- CrFeB$_{2}$ in I4$_{1}$md, #109: DFT-r2SCAN unit cell volume (16 atoms) 131.5 Å³, volume per atom 8.220 Å³
- BiSb$_{3}$W$_{2}$O$_{12}$ in Cm, #8: DFT-PBEsol volume of the unit cell (Z = 2) 491.9 Å³, volume per atom 13.66 Å³